Computed values

## VRu2Rh5 (Fmm2)
r2SCAN results
interband contribution to ε2 at 0.5 eV: 159
interband contribution to ε2 at 0.75 eV: 102
interband contribution to ε2 at 1 eV: 83
interband contribution to ε2 at 1.25 eV: 73
interband contribution to ε2 at 1.5 eV: 62
interband contribution to ε2 at 2 eV: 46

## Ir(001)/HfO₂(001) (baddeleyite type)
r2SCAN+rVV10 with HSE06 band edges results
n-type SBH: 2.27 eV

## tetragonal Sr₂Zn₃Ga₄Sn (P-4m2, No. 115)
r2SCAN results
density of states at the Fermi level with spin-orbit coupling: 0.27 per eV per atom

## rhombohedral Sr₂ZnSbO₆ (R-3, No. 148)
r2SCAN results
mean atomic volume: 12.7 Å3/atom

## LaMgIn6 (P4/mmm)
r2SCAN results
reflectance (λ = 450 nm): 74 %
reflectance (λ = 550 nm): 80 %
reflectance (λ = 633 nm): 81 %
reflectance (λ = 650 nm): 81 %

## tetragonal SrAu₅In (I-4m2, No. 119)
r2SCAN results
ρ_calc: 13.57 g/cm^3
formation energy with respect to competing phases: -10 meV atom⁻¹
atomisation energy per atom: 3.53 eV atom⁻¹
electronic DOS g(EF): 0.26 per eV per atom

## cubic PtSbP (P2₁3, No. 198)
r2SCAN results
K0: 147 GPa

## tetragonal Pd₁₂Cu₃Ag (P4/mmm, No. 123)
r2SCAN results
density of states at the Fermi level: 1.13 per eV per atom

## monoclinic BiMnO₃ (C2/c, No. 15), absolute temperature 600 K
r2SCAN+U results
50% quantile of the κL-weighted phonon frequency distribution: 45 cm-1
90% quantile of the κL-weighted phonon frequency distribution: 277 cm-1

## orthorhombic KF·2H₂O (Pmc2₁, No. 26)
r2SCAN+rVV10 and r2SCAN results
remark: signs depend on the cell's orientation
piezoelectric matrix element e15 (stress-charge form): -0.06 C m⁻²
piezoelectric matrix element e24 (stress-charge form): -0.08 C m⁻²
piezoelectric matrix element e31 (stress-charge form): 0.00 C m⁻²
piezoelectric matrix element e32 (stress-charge form): -0.07 C m⁻²
piezoelectric matrix element e33 (stress-charge form): 0.14 C m⁻²

## monoclinic LiAm(CN₂)₂ (P2₁/m, No. 11)
r2SCAN results
average electron effective mass: 6.30 mₑ

## non-crystalline (ZnO)₀.₅₇₈(Ga₂O₃)₀.₁₃₃(SnO₂)₀.₂₁₇(In₂O₃)₀.₀₇₂
r2SCAN+rVV10 results
remark: a learned potential made the glass
volumetric mass density: 5.889 g/cm^3
Young's modulus: 105.230 GPa
mean number of nearest neighbours around a cation: 4.763
mean bond length ⟨d⟩: 2.009 Å
formation energy per atom (E_form): -1.743 eV atom⁻¹

## Hf2CrPd (P4/mmm)
r2SCAN results
K0: 132 GPa

## Sc4AsPTe2 (P2/m)
r2SCAN results
colour parameter L*: 64
CIELAB red-green coordinate a*: 1
b*: 1
C*ab: 1

## BiSnBS4 (P21)
r2SCAN+rVV10 and r2SCAN results
remark: signs depend on the cell's orientation
piezoelectric matrix element e34 (stress-charge form): -0.02 C m⁻²
piezoelectric matrix element e36 (stress-charge form): -0.01 C m⁻²

## pyrite-type SiN₂ (100) surface, terminated by N over Si, from the bulk band edges
r2SCAN results
surface EA: 1.06 eV

## hexagonal HfB₂(11-20) on top of triclinic HfZrO₄(101) [baddeleyite (-101)]
r2SCAN+rVV10 results
closest atomic contact across the interface: 1.48 Å
interface dipole potential: 0.81 eV

## In2ZrF6 (C2/m)
HSE06 results
high-frequency relative permittivity: 3.26
refractive index (RI): 1.81
n_max − n_min: 0.255
sub-bandgap reflectance: 0.082
electronic polarisability: 16.8 Å³ per formula unit

## monoclinic Y₆P₂Te₃Se (C2/m, No. 12)
r2SCAN+rVV10 results
n(Y 4d) per atom summed over filled states: 2.1
n(P 3p) per atom summed over filled states: 3.9
EF-referenced center of mass of the occupied P 3p partial DOS: -3.54 eV
n(Te 5s) per atom summed over filled states: 1.6
EF-referenced center of mass of the occupied Te 5s partial DOS: -12.50 eV
n(Te 5p) per atom summed over filled states: 4.6

## monoclinic ordered Ga₀.₂₅Al₀.₇₅N (Pm, No. 6), Ho-on-Ga substitution
r2SCAN with HSE06 band edges results
zero-phonon line for electron capture in charge state +1: 4.55 eV
structural relaxation energy after a defect of charge +1 captures an electron: 0.58 eV
average vibrational quantum for electron capture by a centre of charge +1: 66 meV
lower limit of the Huang-Rhys parameter for electron capture at q = +1: 8.7
classical electron capture barrier for charge state +1: 6.88 eV
luminescence peak if a centre of charge +1 captures an electron radiatively: 3.98 eV

## orthorhombic ordered Ga₀.₂Al₀.₈As (Cmc2₁, No. 36)
HSE06 results
theoretical smallest direct gap: 2.32 eV
bandgap calculated with spin–orbit coupling (SOC): 2.05 eV

## La8Ru2In (C2/m)
r2SCAN results
mean net atomic charge of La from Bader analysis: 0.73 e
mean net atomic charge of Ru from Bader analysis: -2.00 e
mean net atomic charge of In from Bader analysis: -1.81 e

## Fe7Sb10O18Cl8 (P-1)
r2SCAN+U+rVV10 results
Curie–Weiss temperature: -2.0 K

## HfMnB4 (Cmmm)
r2SCAN results
mean atomic volume: 8.8 Å3/atom